DFT results

With AM05, we obtain for Sc2MoAl2Ga (C2/m, no. 12) (+3.6% shear strain between [010] and [100]) a density of states within about 0.2 eV of the Fermi level of 0.777 states/eV per atom.

Calculations on ScMo5 (P4/mmm) with vdW-DF-cx yield a density of states within about 0.2 eV of the Fermi level of 0.752 states/eV per atom.